formula, space group, theory, net magnetic moment [μB/formula unit]
Ti4NbFe, "C2/m, no. 12", DFT (r2SCAN), 0.70